DFT results

According to r²SCAN+rVV10 and r²SCAN, In2Te3 (indium telluride) in I41md, #109 (remark: signs depend on the cell's orientation) has a piezoelectric matrix element d15 (strain-charge form) of -10.0 pC/N, a piezoelectric matrix element d31 (strain-charge form) of -2.8 pC/N and a piezoelectric matrix element d33 (strain-charge form) of 4.5 pC/N.

At the r2SCAN level, Li8TaNb7O24 in R3 (remark: signs depend on the cell's orientation) shows a piezoelectric matrix element d11 (strain-charge form) of 0.2 pC/N, a piezoelectric matrix element d14 (strain-charge form) of 0.1 pC/N, a piezoelectric matrix element d15 (strain-charge form) of -63.6 pC/N, a piezoelectric matrix element d22 (strain-charge form) of 20.3 pC/N, a piezoelectric matrix element d31 (strain-charge form) of 0.5 pC/N and a piezoelectric matrix element d33 (strain-charge form) of -7.3 pC/N.

At the r2SCAN level, Y3BO6 in Cmc21, #36 (remark: signs depend on the cell's orientation) shows a piezoelectric matrix element d15 (strain-charge form) of 0.5 pC/N, a piezoelectric matrix element d24 (strain-charge form) of -8.8 pC/N, a piezoelectric matrix element d31 (strain-charge form) of -0.9 pC/N, a piezoelectric matrix element d32 (strain-charge form) of -3.9 pC/N and a piezoelectric matrix element d33 (strain-charge form) of -0.1 pC/N.

According to r2SCAN, BaSrZnN2 in I4mm (remark: signs depend on the cell's orientation) has a piezoelectric matrix element d15 (strain-charge form) of 12.0 pC/N, a piezoelectric matrix element d31 (strain-charge form) of 4.8 pC/N and a piezoelectric matrix element d33 (strain-charge form) of -5.6 pC/N.

According to r2SCAN, Ba3B6O11F2 in P21, #4 (remark: signs depend on the cell's orientation) has a piezoelectric matrix element d34 (strain-charge form) of -2.7 pC/N and a piezoelectric matrix element d36 (strain-charge form) of 0.0 pC/N.

At the r2SCAN level, YbMgNiH4 (ytterbium magnesium nickel hydride) in P213, #198 (remark: signs depend on the cell's orientation) shows a piezoelectric matrix element d14 (strain-charge form) of 2.7 pC/N.

At the r²SCAN+rVV10 and r²SCAN level, MgHg2S3 in Imm2 (remark: signs depend on the cell's orientation) shows a piezoelectric matrix element d15 (strain-charge form) of -25.6 pC/N, a piezoelectric matrix element d24 (strain-charge form) of 24.0 pC/N, a piezoelectric matrix element d31 (strain-charge form) of -14.1 pC/N, a piezoelectric matrix element d32 (strain-charge form) of 9.7 pC/N and a piezoelectric matrix element d33 (strain-charge form) of 4.7 pC/N.

According to r²SCAN+rVV10 and r²SCAN, HgCdS2 in P3m1 (remark: signs depend on the cell's orientation) has a piezoelectric matrix element d15 (strain-charge form) of -25.7 pC/N, a piezoelectric matrix element d22 (strain-charge form) of 2.4 pC/N, a piezoelectric matrix element d31 (strain-charge form) of -7.1 pC/N and a piezoelectric matrix element d33 (strain-charge form) of 13.6 pC/N.

At the r2SCAN level, KH2PO3S in Cm, #8 (remark: signs depend on the cell's orientation) shows a piezoelectric matrix element d31 (strain-charge form) of -1.5 pC/N, a piezoelectric matrix element d32 (strain-charge form) of 2.6 pC/N, a piezoelectric matrix element d33 (strain-charge form) of 4.3 pC/N and a piezoelectric matrix element d35 (strain-charge form) of -1.1 pC/N.

At the r2SCAN level, ordered Cd0.5Zn0.5GeP2 in I-4, #82 (remark: signs depend on the cell's orientation) shows a piezoelectric matrix element d14 (strain-charge form) of 0.4 pC/N, a piezoelectric matrix element d15 (strain-charge form) of 0.0 pC/N, a piezoelectric matrix element d31 (strain-charge form) of -0.2 pC/N and a piezoelectric matrix element d36 (strain-charge form) of -1.6 pC/N.

According to r²SCAN+U and HSE06, Mn6OF11 in Cm, #8 (remark: signs depend on the cell's orientation) has a piezoelectric matrix element d11 (strain-charge form) of -0.6 pC/N, a piezoelectric matrix element d12 (strain-charge form) of 1.2 pC/N, a piezoelectric matrix element d13 (strain-charge form) of -0.7 pC/N, a piezoelectric matrix element d15 (strain-charge form) of -2.9 pC/N, a piezoelectric matrix element d24 (strain-charge form) of -2.7 pC/N and a piezoelectric matrix element d26 (strain-charge form) of 3.5 pC/N.

At the r²SCAN+U and HSE06 level, Sr3LaMn2W2O12 in P1, #1 (remark: signs depend on the cell's orientation) shows a piezoelectric matrix element d21 (strain-charge form) of -0.5 pC/N, a piezoelectric matrix element d22 (strain-charge form) of -0.6 pC/N, a piezoelectric matrix element d23 (strain-charge form) of -0.3 pC/N, a piezoelectric matrix element d24 (strain-charge form) of 1.9 pC/N, a piezoelectric matrix element d25 (strain-charge form) of 0.3 pC/N and a piezoelectric matrix element d26 (strain-charge form) of 1.0 pC/N.